## CaTi4S8 [C2/m]
r2SCAN meta-GGA results
elastic constant (C11): 131 GPa
elastic constant (C12): 30.6 GPa
elastic constant (C13): 19.9 GPa
elastic constant (C22): 132 GPa
elastic constant (C23): 19.8 GPa
elastic constant (C33): 62.9 GPa

## monoclinic Cs2AgH3 [C2/c, #15]
r2SCAN meta-GGA results
elastic constant (C44): 3.6 GPa
elastic constant (C55): 5.3 GPa
elastic constant (C66): 5.4 GPa
elastic constant (C15): -2.6 GPa
elastic constant (C25): 0.8 GPa
elastic constant (C35): 2.7 GPa

## tetragonal Ba3Sc2F12 [P4/mbm, #127]
r2SCAN meta-GGA results
elastic constant (C11): 114 GPa
elastic constant (C12): 39.1 GPa
elastic constant (C13): 44.8 GPa
elastic constant (C33): 122 GPa
elastic constant (C44): 26.0 GPa
elastic constant (C66): 24.4 GPa

## Ba2Ru3O10 [C2/m]
r2SCAN meta-GGA results
elastic constant (C11): 66.3 GPa
elastic constant (C12): 33.1 GPa
elastic constant (C13): 48.2 GPa
elastic constant (C22): 88.0 GPa
elastic constant (C23): 84.2 GPa
elastic constant (C33): 206 GPa